* AgLuTe$_{2}$ in R-3m: DFT-r2SCAN unit cell volume (hexagonal axes, 12 atoms) 340.8 Å³, volume per atom 28.40 Å³
* Sc2TaNbO8 in Immm: MACE-MPA-0+D3(BJ) (machine-learned potential) unit cell volume 288.7 Å³, number of atoms in the cell 24
* Sr$_{2}$MoO$_{4}$ in Fmmm: TM unit cell volume 395.4 Å³, number of formula units Z 4, volume per atom 14.12 Å³
* IrPtB in Fddd: DFT-r2SCAN unit cell volume (Z = 16) 613.0 Å³
* Cd$_{4}$Hg$_{4}$Te$_{7}$Se in P3m1: PET-OMat-S (machine-learned potential) unit cell volume 572.6 Å³, number of formula units Z 1
* half-Heusler niobium iron antimonide: rVV10 conventional cell volume 216.5 Å³, number of formula units Z 4, volume per atom 18.04 Å³
* KCd4Bi3 in P4/mmm: DFT-r2SCAN conventional cell volume (8 atoms) 261.2 Å³, volume per atom 32.65 Å³
* KInSe in Cmcm: PET-MAD-S 1.6 (machine-learned potential) volume of the conventional unit cell 377.8 Å³, number of atoms in the cell 12
* In$_{4}$GaAlN$_{3}$As$_{3}$ in Cm: BEEF-vdW cell volume 493.7 Å³, number of atoms in the cell 24
* Nb$_{3}$Se$_{2}$ in Fmmm: r2SCAN+D3(BJ) conventional cell volume (Z = 4) 384.4 Å³
* NiHfAs2 in P4/nmm: DFT-PBEsol cell volume V 124.8 Å³, number of formula units Z 2, volume per atom 15.61 Å³
* Ti5IrZn4 in P4/mmm: DFT-r2SCAN unit cell volume (Z = 1) 151.2 Å³
* Cs4HFBr2 in Cmmm: WC volume of the unit cell (16 atoms) 542.2 Å³
* SnGe in P3m1: PET-OMat-S (machine-learned potential) unit-cell volume 241.8 Å³, number of formula units Z 4
* TmAu$_{2}$ in I4/mmm: BEEF-vdW cell volume 126.2 Å³, number of atoms in the cell 6
* SiGe in Cm: DFT-PBEsol cell volume V 340.7 Å³, number of formula units Z 8
* Th$_{3}$SiBi$_{2}$ in P-3m1: DFT-r2SCAN unit cell volume 191.8 Å³, number of formula units Z 1
* Sr$_{3}$Ta$_{4}$O$_{12}$F$_{2}$ in R-3m: DFT-r2SCAN volume of the conventional unit cell (hexagonal axes) 883.9 Å³, number of atoms in the cell 63
* zirconium sulfocarbide MAX phase: DFT-PBEsol conventional cell volume (Z = 2) 120.1 Å³, volume per atom 15.02 Å³
* ZrS$_{2}$ (zirconium disulphide) in Fm-3m: DFT-r2SCAN cell volume (12 atoms) 244.7 Å³, volume per atom 20.39 Å³
* GaAl$_{4}$As$_{4}$Sb in Imm2: MACE-MPA-0 (machine-learned potential) unit-cell volume 489.9 Å³, number of formula units Z 2
* YFe$_{2}$SiGe in I4mm: DFT-PBEsol unit cell volume 149.5 Å³, number of formula units Z 2
* CuAlSSe in Cc: DFT (LDA) unit cell volume 311.6 Å³, number of formula units Z 4
* Y2CoGa in P4/mmm: DFT-r2SCAN volume of the conventional unit cell (4 atoms) 85.40 Å³, volume per atom 21.35 Å³